{"formula": "AlAg", "sg": "#59", "xc": "EAM (force field)", "remark": "doubtful: it relaxed to a cell whose proportions differ from the given one's by over 8%", "conventional cell volume (Z = 2) [Å³]": 66.77, "volume per atom [Å³]": 16.69}
{"formula": "Na₂BaPb₂TeSe₃", "sg": "#160", "xc": "r2SCAN+rVV10", "conventional cell volume (hexagonal axes, Z = 3) [Å³]": 828.4, "volume per atom [Å³]": 30.68}
{"formula": "Ca₂Ir₃Zn", "sg": "#166", "xc": "DFT (r2SCAN)", "unit cell volume (hexagonal axes, Z = 3) [Å³]": 319.5, "volume per atom [Å³]": 17.75}
{"formula": "Pt2Ge3", "sg": "P63/mmc", "xc": "r2SCAN-L", "conventional cell volume (10 atoms) [Å³]": 181.9}